Simulation summary

* delta-Ni2Al3: PET-OMAD-S (machine-learned potential) unit cell volume (5 atoms) 67.48 Å³, volume per atom 13.50 Å³